Calculated properties

At the r2SCAN level, the (10-10) surface of hexagonal CeB2 (cerium boride) (P6/mmm, no. 191) shows a surface energy γ of 1.98 J/m2.

At the r²SCAN+rVV10 level, the (010) surface of monoclinic Na6Mg3Si4Se12 (P2, no. 3) shows a surface energy γ of 0.44 J/m2.

According to RPBE, the (110) surface of Cd2Sn2Sb3As (C2) has a surface energy γ of 0.29 J/m2.

According to r2SCAN, the (100) surface of MgZn2F6 (P42/mnm) (ending in 3 F over MgZn2) has a surface energy γ of 0.72 J/m2.